Computed values

compound, symmetry, system, experiment, method, computed band-gap energy [eV]
orthorhombic SrS3(010) surface, Aea2, 12.1 Å thick, -, HSE06, 2.2
triclinic Rb2Bi(ClO4)5, P-1, -, -, HSE06, 6.1
monoclinic TiO2, C2/m, lattice parameters set to HfO2 values, unstrained TiO2 (tetragonal): band gap 3.1 eV, HSE06, 3.5
monoclinic Mg2NiBr6, C2/m, -, -, HSE06, 3.7